Calculated properties

## Cu2ZnSiS4 [Pc], interstitial H
r²SCAN with HSE06 band edges results
(+/−) thermodynamic transition level above the valence band edge: 1.31 eV
(+/−) thermodynamic transition level below the conduction band edge: 1.74 eV

## tetragonal HfO2(001) with a Nb3Pt(100) overlayer
r²SCAN+rVV10 with HSE06 band edges results
remark: this method failed a lab check: a barrier's change between two metals on one substrate
Φ_Bn: 1.68 eV
Φ_Bp: 4.63 eV